Computed values

Sb6S2Se4Te3 in P1, neutral Sb-on-Se antisite defect (Sb_Se) (site 1 of 4), 30-atom cell, chemical potentials of the pure elements | SevenNet-l3i5+D3(BJ) (machine-learned potential) (remark: doubtful: it relaxed to a cell whose proportions differ from the given one's by over 8%) | defect formation energy 0.73 eV
CuIn2VSe4 in C2, neutral Cu vacancy (Vac_Cu), Cu-rich growth conditions | r2SCAN+rVV10 | defect formation energy 0.75 eV